DFT results

Experimentally, WO3 (P21/c) has a refractive index of 2.5 (single crystal, 298 K, mean of principal indices, modified Chaulnes method), an electronic permittivity of 5 (300 K) and a size of the birefringence of 0.42 (single crystal, 298 K, maximum birefringence, modified Chaulnes method). Calculations on WO3 (space group P63/mcm) with r²SCAN shifted to the HSE06 gap yield a refractive index at long wavelengths of 2.20, an electronic permittivity of 4.86, a refractive index at 589 nm of 2.32, a birefringence at long wavelengths of 0.117, a birefringence at 589 nm of 0.169 and an onset of direct absorption at 1 per μm of 3.46 eV.
With r²SCAN+U shifted to the HSE06 gap, we obtain for orthorhombic Rb2VF6 (space group Immm) a refractive index at long wavelengths of 1.50, an electronic permittivity of 2.24, a refractive index at 589 nm of 1.51, a birefringence at long wavelengths of 0.016, a birefringence at 589 nm of 0.017 and a Abbe number of 52.
Calculations on trigonal AgPbBiCl6 (space group P-31c) with r²SCAN shifted to the HSE06 gap + spin-orbit coupling yield a refractive index at long wavelengths of 2.14, an electronic permittivity of 4.57, a refractive index at 589 nm of 2.29, a birefringence at long wavelengths of 0.013, a birefringence at 589 nm of 0.011 and an onset of direct absorption at 1 per μm of 2.68 eV.
With r²SCAN+U shifted to the HSE06 gap, we obtain for tetragonal MgMnGaO4 (space group P4_122) a refractive index at long wavelengths of 1.94, an electronic permittivity of 3.75, a refractive index at 589 nm of 1.98, a birefringence at long wavelengths of 0.158, a birefringence at 589 nm of 0.180 and a Abbe number of 26.
Calculations on triclinic Zn3Mn2Ta4O16 (space group P1) with r²SCAN+U shifted to the HSE06 gap yield a refractive index at long wavelengths of 2.11, an electronic permittivity of 4.47, a refractive index at 589 nm of 2.18, a birefringence at long wavelengths of 0.136, a birefringence at 589 nm of 0.158 and a Abbe number of 23.
Calculations on doubly ordered perovskite NaYNiWO6 with r²SCAN+U shifted to the HSE06 gap yield a refractive index at long wavelengths of 2.11, an electronic permittivity of 4.44, a refractive index at 589 nm of 2.17, a birefringence at long wavelengths of 0.052, a birefringence at 589 nm of 0.062 and a Abbe number of 25.
With r²SCAN+U shifted to the HSE06 gap, we obtain for La5NiRe3O16 (space group P-1) a refractive index at long wavelengths of 2.41, an electronic permittivity of 5.79, a refractive index at 589 nm of 2.63, a birefringence at long wavelengths of 0.247, a birefringence at 589 nm of 0.920 and an onset of direct absorption at 1 per μm of 1.61 eV.
Calculations on tetragonal Rb2NpO4 (space group I4/mmm) with r²SCAN shifted to the HSE06 gap yield a refractive index at long wavelengths of 1.89, an electronic permittivity of 3.59, a refractive index at 589 nm of 1.94, a birefringence at long wavelengths of 0.001, a birefringence at 589 nm of 0.026 and a Abbe number of 24.
Experimentally, MnTe (P63/mmc) has a refractive index of 3.26 (at 589 nm) and an electronic permittivity of 11.5 (hexagonal, single crystal, 300 K, unpolarised light, Kramers-Kronig of IR reflectance). Calculations on α-MnTe (space group P6_3/mmc) with r²SCAN shifted to the HSE06 gap yield a refractive index at long wavelengths of 3.27, an electronic permittivity of 10.7, a refractive index at 589 nm of 4.02, a birefringence at long wavelengths of 0.032, a birefringence at 589 nm of 0.054 and an onset of direct absorption at 1 per μm of 2.20 eV.
Calculations on Ba2MgNpO6 (space group Fm-3m) with r²SCAN shifted to the HSE06 gap yield a refractive index at long wavelengths of 2.01, an electronic permittivity of 4.03, a refractive index at 589 nm of 2.05, a Abbe number of 33, an onset of direct absorption at 1 per μm of 4.75 eV and a calculated onset above band gap of 0.64 eV.
Calculations on beta-CaAlF5 with r²SCAN shifted to the HSE06 gap yield a refractive index at long wavelengths of 1.39, an electronic permittivity of 1.92, a refractive index at 589 nm of 1.39, a birefringence at long wavelengths of 0.005, a birefringence at 589 nm of 0.005 and a Abbe number of 120.
With r²SCAN shifted to the HSE06 gap, we obtain for monoclinic Cu2UO2(AsO4)2 (space group C2/m) a refractive index at long wavelengths of 1.83, an electronic permittivity of 3.33, a refractive index at 589 nm of 1.86, a birefringence at long wavelengths of 0.090, a birefringence at 589 nm of 0.097 and a Abbe number of 31.
Calculations on trigonal AgV3O8 (space group P-3m1) with r²SCAN shifted to the HSE06 gap yield a refractive index at long wavelengths of 2.48, an electronic permittivity of 6.13, a refractive index at 589 nm of 3.03, a birefringence at long wavelengths of 0.200, a birefringence at 589 nm of 0.495 and an onset of direct absorption at 1 per μm of 2.08 eV.
With r²SCAN+rVV10 shifted to the HSE06 gap, we obtain for rhombohedral Cs4ZnP2 (space group R-3m) a refractive index at long wavelengths of 2.26, an electronic permittivity of 5.10, a refractive index at 589 nm of 2.66, a birefringence at long wavelengths of 0.271, a birefringence at 589 nm of 0.463 and an onset of direct absorption at 1 per μm of 2.23 eV.
With r²SCAN shifted to the HSE06 gap + spin-orbit coupling, we obtain for tetragonal K3TlCl4 (space group I4/mmm) a refractive index at long wavelengths of 1.72, an electronic permittivity of 2.96, a refractive index at 589 nm of 1.76, a birefringence at long wavelengths of 0.033, a birefringence at 589 nm of 0.047 and a Abbe number of 21.
Calculations on Cu3Sb(PO4)4 (space group Pm) with r²SCAN shifted to the HSE06 gap yield a refractive index at long wavelengths of 2.24, an electronic permittivity of 5.02, a refractive index at 589 nm of 1.92, a birefringence at long wavelengths of 0.431, a birefringence at 589 nm of 0.572 and an onset of direct absorption at 1 per μm of 1.39 eV.